compound  symmetry  method  result
CsTi₂Cl₇  P2₁/m  r²SCAN+U+rVV10  zz component of the Cs electric-field-gradient tensor in its principal axis system -1.19 ×10²¹ V/m²; quadrupole asymmetry parameter for cesium 0.70; absolute value of the nuclear quadrupole coupling constant of cesium 0.099 MHz; highest Cs NQR frequency 0.020 MHz; zz component of the Ti electric-field-gradient tensor in its principal axis system 6.07 ×10²¹ V/m²; quadrupole asymmetry parameter for titanium 0.05
Hf2Zr4Ti  C2/m  DFT (r2SCAN)  zz component of the Hf electric-field-gradient tensor in its principal axis system 4.46 ×10²¹ V/m²; quadrupole asymmetry parameter for hafnium 0.54; absolute value of the nuclear quadrupole coupling constant of hafnium 363 MHz; highest Hf NQR frequency 75.4 MHz; zz component of the Ti electric-field-gradient tensor in its principal axis system -0.93 ×10²¹ V/m²; quadrupole asymmetry parameter for titanium 0.34